hexagonal BiSnTi4N2 (No. 187) was studied in r²SCAN, where its unit cell volume equals 119.9 Å³, its number of formula units Z equals 1 and its volume per atom equals 14.99 Å³.

Within r2SCAN+D4, monoclinic C5H4OS2Br2 (No. 15) is found to have a conventional cell volume (56 atoms) of 839.4 Å³ and a volume per atom of 14.99 Å³.

famatinite-type Cu3AsSe4 was studied in HSE, where its volume of the conventional unit cell (16 atoms) equals 346.3 Å³.

Within PET-MAD-S 1.6 (machine-learned potential), tetragonal GaMgSrGe2 (No. 119) is found to have a unit-cell volume of 223.9 Å³, a number of formula units Z of 2 and a volume per atom of 22.39 Å³.

trigonal Bi2SrO6 (No. 162) was studied in GGA-PBEsol, where its cell volume equals 144.1 Å³ and its number of formula units Z equals 1.

TlSbF4 (Cmc21) was studied in r2SCAN+rVV10, where its cell volume V equals 474.7 Å³ and its number of formula units Z equals 4.

Within r²SCAN, V3Fe2Al2 (R-3m) is found to have a unit cell volume (hexagonal axes) of 269.2 Å³ and a number of formula units Z of 3.

Within GAM, monoclinic TiSe2 (No. 14) is found to have a unit cell volume (Z = 4) of 272.9 Å³.

TiSi4C5 (R3m) was studied in PET-OMat-S (machine-learned potential), where its cell volume (hexagonal axes) equals 331.5 Å³, its number of formula units Z equals 3 and its volume per atom equals 11.05 Å³.

Within r2SCAN-L, trigonal TiZrN2 (No. 164) is found to have a cell volume V of 86.86 Å³, a number of formula units Z of 2 and a volume per atom of 10.86 Å³.

Within PET-OMAD-S (machine-learned potential), PdCoSi2 (P21/m) is found to have a unit cell volume (8 atoms) of 103.6 Å³.

Within HSE, tetragonal Pt3Ti2Mg (No. 123) is found to have a unit cell volume of 91.88 Å³ and a number of formula units Z of 1.